First-principles data

When Na$_{2}$Nb$_{4}$O$_{11}$ (Cmm2, no. 35) is calculated with DFT-r2SCAN, the unit cell volume (68 atoms) is 884.7 Å³. We ran vdW-DF-cx on tetradymite (Bi$_{2}$Te$_{2}$S) and found that its unit cell volume (hexagonal axes) is 464.5 Å³, its number of formula units Z is 3 and its volume per atom is 30.97 Å³. When chalcopyrite CuGaTe2 (I-42d) is calculated with DFT-HSE06, the unit cell volume (Z = 4) is 442.3 Å³ and the volume per atom is 27.64 Å³. We ran r²SCAN+rVV10 on TlO (R-3m) and found that its unit cell volume (hexagonal axes) is 196.1 Å³ and its number of formula units Z is 6. We ran r²SCAN+D3(BJ) on C$_{5}$H$_{8}$S$_{3}$ (C2/c, no. 15) and found that its unit cell volume is 746.6 Å³ and its number of atoms in the cell is 64. When YTiN$_{2}$ (P1, no. 1) is calculated with DFT-r2SCAN, the unit cell volume (68 atoms) is 838.4 Å³. We ran DFT-r2SCAN on RhPtIn2 (P4/mmm) and found that its unit cell volume is 68.12 Å³, its number of atoms in the cell is 4 and its volume per atom is 17.03 Å³. We ran DFT-HSE06 on MgCd$_{2}$Ni$_{2}$O$_{5}$ (Cm, no. 8) and found that its unit cell volume is 250.9 Å³ and its number of formula units Z is 2.